Calculated properties

| compound | symmetry | method | result |
|---|---|---|---|
| MnO(SeO3) | P21/m, No. 11 | r²SCAN | unit cell volume (Z = 2) 147.2 Å³ |
| LaTh3C3N | Pm-3m, No. 221 | GGA-PBE | unit cell volume (Z = 1) 151.0 Å³ |
| Li3AcAs2 | P-3m1, No. 164 | MS0 | unit cell volume 120.3 Å³; number of atoms in the cell 6; volume per atom 20.04 Å³ |
| LuScCu4O8 | I-4 | GGA-PBEsol | unit cell volume 282.0 Å³; number of atoms in the cell 28 |
| Ca2STe | P-6m2 | optB88-vdW | unit cell volume (4 atoms) 136.9 Å³ |
| K2HfF6 (potassium hafnium fluoride) | P4/mnc, No. 128 | r²SCAN+rVV10 | unit cell volume (18 atoms) 311.6 Å³; volume per atom 17.31 Å³ |
| MgCd2ZnTe4 | I-4, No. 82 | r²SCAN | unit cell volume 529.4 Å³; number of formula units Z 2 |
| Na2Fe3Cl8 | R-3m | r²SCAN | unit cell volume (hexagonal axes) 886.1 Å³; number of atoms in the cell 39 |